We ran DFT (PBEsol) on scheelite-type calcium molybdenum oxide in #88 and found that its cell volume is 305.5 Å³ and its number of formula units Z is 4. When OsGa2 in I4/mmm is calculated with DFT (PBEsol), the unit-cell volume is 83.84 Å³ and the number of atoms in the cell is 6. When Zr<sub>3</sub>N in #182 is calculated with r2SCAN meta-GGA, the unit cell volume is 146.5 Å³, the number of formula units Z is 2 and the volume per atom is 18.31 Å³. When Fe<sub>2</sub>Ag<sub>7</sub>O<sub>2</sub>Cl<sub>9</sub> in #139 is calculated with r2SCAN meta-GGA, the conventional cell volume is 831.2 Å³ and the number of atoms in the cell is 40.